Calculated properties

## Si(100)–ZrRu2 interface
DFT (r2SCAN) results
interface energy: -0.23 J/m^2

## H-terminated diamond(110)–ScCo interface
DFT (r2SCAN) results
interface energy: 1.29 J/m^2

## Ta5Si3 on Si(001), with segregated H
DFT (r2SCAN) results
interface energy: 1.56 J/m^2

## diamond(100)–ScAl3 interface
DFT (r2SCAN) results
interface energy: 3.39 J/m^2

## GaN(000-1)–ScGe interface
DFT (r2SCAN) results
interface energy: 0.27 J/m^2

## diamond(110)–Mo2B interface
DFT (r2SCAN) results
interface energy: 4.52 J/m^2

## N-terminated diamond(110)–Hf2Cu interface
DFT (r2SCAN) results
interface energy: 3.87 J/m^2

## Si(110)–Ru interface
DFT (r2SCAN) results
interface energy: -0.0323 J/m^2

## CuGa2 on AlSb(001)
DFT (r2SCAN) results
interface energy: 0.79 J/m^2

## Os on InGaAs2(110)
DFT (r2SCAN) results
interface energy: 1.49 J/m^2

## Si(110)–Sc5Si3 interface, with P segregated at the interface
DFT (r2SCAN) results
interface energy: 0.18 J/m^2

## NiSb2 on diamond(110)
DFT (r2SCAN) results
interface energy: 4.28 J/m^2

## TiSb on ZnO(0001)
DFT (r2SCAN) results
interface energy: -2.38 J/m^2

## ZnSe(001)–α-FeSi2 interface
DFT (r2SCAN) results
interface energy: 1.56 J/m^2

## Ge(110)–Pt interface
DFT (r2SCAN) results
interface energy: -2.14 J/m^2

## Mo on SiGe(110)
DFT (r2SCAN) results
interface energy: 0.920 J/m^2

## Ni2In3 on ZnTe(110)
DFT (r2SCAN) results
interface energy: 0.79 J/m^2

## VIr on diamond(111)
DFT (r2SCAN) results
interface energy: 3.61 J/m^2

## Si(100)–LaSi interface, with Bi segregated at the interface
DFT (r2SCAN) results
interface energy: 0.57 J/m^2

## TiAl on ZnO(0001)
DFT (r2SCAN) results
interface energy: -4.91 J/m^2

## ScAs on Ge(111)
DFT (r2SCAN) results
interface energy: 0.373 J/m^2

## InP(110)–Mg interface
DFT (r2SCAN) results
interface energy: -0.480 J/m^2

## SiGe(100)–Sc3In interface
DFT (r2SCAN) results
interface energy: -1.23 J/m^2

## AlN(10-10)–Ta2Si interface
DFT (r2SCAN) results
interface energy: 2.87 J/m^2

## diamond(100)–ScPt3 interface
DFT (r2SCAN) results
interface energy: 4.36 J/m^2

## InAlP2(110)–CaSi interface
DFT (r2SCAN) results
interface energy: -0.129 J/m^2

## AlGaN2(000-1)–Sr interface
DFT (r2SCAN) results
interface energy: 0.37 J/m^2

## ZnO(10-10)–VPt interface
DFT (r2SCAN) results
interface energy: 1.19 J/m^2

## ZnO(000-1)–Pd2B interface
DFT (r2SCAN) results
interface energy: 0.93 J/m^2

## Si(110)–Er3Si5 interface, with Cl segregated at the interface
DFT (r2SCAN) results
interface energy: 0.08 J/m^2

## InP(110)–K interface
DFT (r2SCAN) results
interface energy: -0.09 J/m^2

## HfAl3 on Ge(110)
DFT (r2SCAN) results
interface energy: 0.99 J/m^2